Ba2Pd9Sb3 [C2/c] was studied in DFT (PBEsol), where its crystallographic density Dx equals 9.72 g/cm^3, its energy relative to competing phases equals 18 meV per atom and its N(EF) equals 0.52 per eV per atom. P on Ge's site in Ca4GeP4 [P42/nmc] (in the growth that favours it most) was studied in r2SCAN with HSE06 band edges (remark: further charges may be stable), where its defect formation energy E^f for a mid-gap Fermi level equals 0.76 eV.